Ni3N in P-6m2 by DFT-LDA => volume of the conventional unit cell 36.50 Å³, number of formula units Z 1, volume per atom 9.126 Å³
BaAg2SiO3Se in Cmm2 by r2SCAN meta-GGA => volume of the conventional unit cell 572.8 Å³, number of formula units Z 4, volume per atom 17.90 Å³
wurtzite BP in P63mc by DFT (PBE) => volume of the conventional unit cell 47.07 Å³, number of formula units Z 2
C22H25Br2NO2S2Ge in P-1 by r²SCAN+D3(BJ) => volume of the conventional unit cell (110 atoms) 1215 Å³
bismuth(III) iodide in C2/m by PBE+D3(BJ) => volume of the conventional unit cell (Z = 4) 681.4 Å³
In3GaP2As2 in Cm by r²SCAN0 => volume of the conventional unit cell 402.9 Å³, number of atoms in the cell 16
CsKCoH3 in Cmcm by r2SCAN meta-GGA => volume of the conventional unit cell 491.5 Å³, number of formula units Z 4
Mn2NiSn3 in Cmmm by r2SCAN meta-GGA => volume of the conventional unit cell (Z = 2) 233.9 Å³
strontium selenite in Pnma by DFT (PBE) => volume of the conventional unit cell 321.4 Å³, number of formula units Z 4
GaAl2B2As5 in R3m by r²SCAN+D4 => volume of the conventional unit cell (hexagonal axes, Z = 3) 568.1 Å³
LaWO4 in I4_1/a by PET-OMat-S (machine-learned potential) => volume of the conventional unit cell (Z = 4) 353.2 Å³
La2ScTiO6 in P2_1/c by DFT (PBEsol) => volume of the conventional unit cell (20 atoms) 251.7 Å³, volume per atom 12.59 Å³
Hg3SSe2 in Cmc21 by Stillinger-Weber (force field) => volume of the conventional unit cell (24 atoms) 650.2 Å³
In4NAs3 in R3m by DFT-LDA => volume of the conventional unit cell (hexagonal axes) 576.6 Å³, number of atoms in the cell 24, volume per atom 24.03 Å³
Ca2CrReO6 in P2_1/c by r2SCAN meta-GGA => volume of the conventional unit cell 223.8 Å³, number of atoms in the cell 20
MoCu3 in Pmmm by r2SCAN meta-GGA => volume of the conventional unit cell 50.64 Å³, number of atoms in the cell 4
Li3AuAl4Te8 in P-4 by r2SCAN meta-GGA => volume of the conventional unit cell 480.0 Å³, number of formula units Z 1
Sr17Ti14O45 in Pmm2 by r²SCAN+U => volume of the conventional unit cell 985.7 Å³, number of atoms in the cell 76
CoPtNi2Si5 in Imm2 by DFT (PBEsol) => volume of the conventional unit cell 238.2 Å³, number of formula units Z 2
RbNi3HgS2 in R-3m by DFT (PBEsol) => volume of the conventional unit cell (hexagonal axes, 21 atoms) 454.2 Å³, volume per atom 21.63 Å³
HfZrN in Cmmm by SevenNet-0 (machine-learned potential) => volume of the conventional unit cell (12 atoms) 192.1 Å³, volume per atom 16.01 Å³
NbMo7 in P4/mmm by PET-OMat-S (machine-learned potential) => volume of the conventional unit cell (8 atoms) 128.5 Å³
Mg3TeSe2 in Immm by OFR2 => volume of the conventional unit cell (12 atoms) 261.3 Å³
MoRuAl in I4mm by DFT (PBEsol) => volume of the conventional unit cell 84.12 Å³, number of formula units Z 2